Computed values

- Al4Ag5Zn3 (Cm): SevenNet-l3i5 (machine-learned potential) cell volume (24 atoms) 398.1 Å³
- marcasite-type RuP2 (Pnnm): r²SCAN+rVV10 unit cell volume 86.94 Å³, number of atoms in the cell 6
- NiNpSi (Pnma): r2SCAN volume of the unit cell (Z = 4) 203.8 Å³
- MoSeTe (P-6m2): PBE+D3(BJ) cell volume 131.0 Å³, number of atoms in the cell 6, volume per atom 21.83 Å³
- Ti2SiGe (C2/m): PBEsol cell volume V (8 atoms) 119.2 Å³
- Ga3CuP2Te2 (P-4m2): AM05 unit cell volume (8 atoms) 186.9 Å³, volume per atom 23.37 Å³
- MgGeB2O6 (R-3): r2SCAN conventional cell volume (hexagonal axes) 261.0 Å³, number of formula units Z 3
- AlVO3 (R32): MACE-MPA-0 (machine-learned potential) unit cell volume (hexagonal axes, Z = 6) 289.1 Å³